* Sr6NiGa in Amm2: r2SCAN plasma frequency 1.55 eV, rms Fermi velocity 2.30 ×10⁵ m/s, resistivity times mean free path 52.6 ×10⁻¹⁶ Ω m², lowest plasma frequency 1.09 eV, highest plasma frequency 1.98 eV, resistivity times mean free path along best axis 36.7 ×10⁻¹⁶ Ω m²
* Al2SbAs in I-42d: r2SCAN+rVV10 formation energy -0.40 eV/atom
* orthorhombic TiPd martensite: r2SCAN formation energy -0.55 eV/atom
* C5H9EuN2O8 in C222_1: r2SCAN+rVV10 site moments (Eu) 5.96 μB
* Li2CdSn in F-43m, cell parameters taken from Li2MgSn: PBEsol density of states within about 0.2 eV of the Fermi level 0.107 states/eV per atom
* skutterudite iridium triarsenide: LAK isotropic shear modulus 92.2 GPa, isotropic Young's modulus 223 GPa, isotropic Poisson's ratio 0.207, elastic constant C11 258 GPa, elastic constant C12 61.3 GPa, elastic constant C13 61.3 GPa
* Zr2Pd2Al in C2/c: r2SCAN elastic constant (C46) -5.8 GPa
* RhPd14Sb in Amm2: HSE06 computed band gap 0.00 eV
* BaCaSn3(001) surface in Cmce, a half layer of Ba termination above BaSn: r2SCAN work function 2.08 eV
* SrRhIrSn2 in P4/nmm: r2SCAN states at Fermi level with spin-orbit coupling 0.48 per eV per atom
* LaPuZn2As2O2 in P4mm: r2SCAN shifted to the HSE06 gap refractive index at 589 nm (across c) 3.40, refractive index at 589 nm (along c) 3.26
* MoCo5Al2 in R-3m: PBEsol (remark: doubtful) net magnetic moment 0.75 μB/atom